First-principles data

Sr₂IrO₈H₈(010) in P2₁/c, top layer H, then O, from the bulk band edges by HSE06 → surface electron affinity 3.14 eV